First-principles data

| Compound | Symmetry | System | Theory | Remark | Result | expt. |
|---|---|---|---|---|---|---|
| GaP | P42/mnm | (110) surface | DFT-r2SCAN | - | surface energy 0.77 J/m^2 | GaP (zinc-blende, F-43m): surface energy = 1.9 J/m² ((110) face) |
| C14H10O2N2Br2 | P-1 | - | r²SCAN+rVV10 | - | formation energy per atom -0.08 eV per atom | - |
| AlIn<sub>6</sub>P<sub>6</sub>Sb | R3m | neutral In-site vacancy (site 3 of 6), 42-atom host supercell, chemical potentials taken from the elemental phases | DFT-PBEsol | doubtful: it relaxed to a cell whose proportions differ from the given one's by over 8% | E<sub>f</sub> 0.90 eV | - |
| yttrium rhodium silicide (Y<sub>2</sub>Rh<sub>3</sub>Si) | R-3m | - | DFT-r2SCAN | - | mean Bader atomic volume of yttrium 14.4 Å3; mean Bader atomic volume of rhodium 20.0 Å3; mean Bader atomic volume of silicon 14.5 Å3 | - |
| As8Te3 | R-3m | -4.5% biaxial strain in the (0001) plane, other dimensions held | r²SCAN+D3(BJ) | - | average DOS within approximately ±0.4 eV of the Fermi level 0.230 states/eV per atom; direction-averaged in-plane stress σ<sub>ip</sub> (positive for tension) -7.606 GPa | - |
| Pb2InTe2Br | Cmcm | - | the single-layer tool (HSE06, on r²SCAN+rVV10's structure) | - | HSE06 band gap of the free-standing monolayer 1.21 eV | - |
| MnTlICl<sub>2</sub> | P2<sub>1</sub>/m | - | DFT-HSE06 | - | theoretical min. direct gap 4.23 eV; theoretical band-gap energy (incl. SOC) 3.75 eV | - |
| SnCu<sub>2</sub>Se<sub>2</sub>Br<sub>2</sub> | R-3m | - | DFT-r2SCAN | - | crystallographic density D<sub>x</sub> 5.34 g/cc; energy relative to competing phases 65 meV/atom; crystal binding energy relative to isolated atoms 3.10 eV per atom; DOS(E<sub>F</sub>) 0.43 per eV per atom | - |
| Cr-Rh-Ga compound CrRh<sub>5</sub>Ga<sub>4</sub> | Pmmm | - | DFT-r2SCAN | - | Cr 3d partial density of states at the Fermi level per eV per Cr atom 1.14; Rh 4d partial density of states at the Fermi level per eV per Rh atom 0.49; Ga 4s partial density of states at the Fermi level per eV per Ga atom 0.028; Ga 4p partial density of states at the Fermi level per eV per Ga atom 0.089 | - |
| ordered Sn<sub>0.5</sub>Ge<sub>0.5</sub>O<sub>2</sub> | Cmmm | - | DFT (LDA) | doubtful: it includes the strain energy of another functional's geometry | formation energy per atom -1.85 eV per atom | - |
| CaLa<sub>2</sub>CSn | P4/mmm | - | DFT-PBEsol | - | mean atomic volume 26.3 A^3/atom | - |
| BP (110) (F-43m) on top of Sr<sub>2</sub>Ta<sub>2</sub>O<sub>7</sub> (010) (Cmcm) | - | - | r²SCAN+rVV10 | - | work per unit area to separate the interface into two free surfaces 0.370 J/m^2; minimum interfacial distance 3.06 Å; interface dipole potential -0.246 eV | - |
| ordered Ge<sub>0.5</sub>Si<sub>0.5</sub> | P-6m2 | - | r²SCAN+SOC | - | magnitude of the valence-band spin splitting 0.00 meV; conduction-electron spin splitting 1 meV | - |
| lanthanum gallium titanium oxide (LaGaTiO<sub>5</sub>) | C2/c | (100) surface, O-terminated, with O and LaGaTiO beneath | DFT-r2SCAN | - | energy of occupied surface states above the valence band maximum 0.33 eV; isotropic part of the surface stress tensor (positive for tension) 2.4 N/m | - |
| 2H-tungsten diselenide | P6<sub>3</sub>/mmc | - | DFT-r2SCAN | - | electron-phonon contribution to the band gap temperature coefficient at 300 K (fixed lattice) -0.18 meV/K; electron-phonon zero-point renormalization of the band gap (fixed lattice) -25 meV; vibrational correction to the static bandgap at 300 K without lattice expansion -61 meV | - |
| magnesium manganese silicate | Pnma | at a temperature of 600 K | r²SCAN+U | - | median heat-carrier speed in the most thermally conductive direction 2.9 km/s; τ<sub>median</sub> of heat carriers along the axis of largest κ 2.3 ps | - |